First-principles data

According to r2SCAN, Ti6FeGa2 (P-62m) has a n(Ti 3d) per atom summed over filled states of 2.9, a Ti 3d-band center vs. EF (occupied states) of -1.33 eV, a n(Fe 3d) per atom summed over filled states of 6.9, a Fe 3d-band center vs. EF (occupied states) of -2.06 eV, a n(Ga 4s) per atom summed over filled states of 1.2 and a Ga 4s-band center vs. EF (occupied states) of -6.52 eV.
At the r2SCAN+rVV10 level, KTlCu2Br4 (I222, #23) shows a n(K 3p) per atom summed over filled states of 6.0, a K 3p-band center vs. VBM (occupied states) of -13.50 eV, a n(Tl 6s) per atom summed over filled states of 2.0, a Tl 6s-band center vs. VBM (occupied states) of -4.48 eV, a n(Tl 6p) per atom summed over filled states of 0.9 and a n(Cu 3d) per atom summed over filled states of 9.8.
According to r2SCAN, Ta4Co5As5 (I-4, #82) has a n(As 4p) per atom summed over filled states of 3.7 and an As 4p-band center vs. VBM (occupied states) of -3.91 eV.
According to r2SCAN, Sc3CoGa5 (Amm2, #38) has a n(Ga 4p) per atom summed over filled states of 2.4 and a Ga 4p-band center vs. EF (occupied states) of -3.15 eV.
At the r2SCAN level, TiPd4Au5 (P-1, #2) shows a n(Ti 3d) per atom summed over filled states of 2.6, a Ti 3d-band center vs. EF (occupied states) of -2.61 eV, a n(Pd 4d) per atom summed over filled states of 9.4, a Pd 4d-band center vs. EF (occupied states) of -2.66 eV, a n(Au 5d) per atom summed over filled states of 9.7 and an Au 5d-band center vs. EF (occupied states) of -4.49 eV.
According to r2SCAN, La6Co3Ga (P2_1/m, #11) has a n(La 5d) per atom summed over filled states of 2.3, a La 5d-band center vs. EF (occupied states) of -1.60 eV, a n(La 4f) per atom summed over filled states of 0.2, a La 4f-band center vs. EF (occupied states) of -1.27 eV, a n(Co 3d) per atom summed over filled states of 8.0 and a Co 3d-band center vs. EF (occupied states) of -1.49 eV.
According to r2SCAN+rVV10, Cs2NaBiBr6 (P2_1/c, #14) has a n(Cs 5p) per atom summed over filled states of 6.0, a Cs 5p-band center vs. VBM (occupied states) of -6.62 eV, a n(Bi 6s) per atom summed over filled states of 2.0, a Bi 6s-band center vs. VBM (occupied states) of -9.12 eV, a n(Bi 6p) per atom summed over filled states of 2.0 and a n(Br 4p) per atom summed over filled states of 5.6.
According to r2SCAN+rVV10, TiP2S8Cl2 (P21/c) has a n(Ti 3d) per atom summed over filled states of 2.5, a n(P 3p) per atom summed over filled states of 2.8, a n(S 3p) per atom summed over filled states of 4.3, a n(Cl 3p) per atom summed over filled states of 5.4 and a Cl 3p-band center vs. VBM (occupied states) of -2.35 eV.